DFT results

Co2TaSi2 (cobalt tantalum silicide) (space group I4/mmm)
functional: PBEsol+DMFT
γ_el: 5.955 mJ/(mol K²)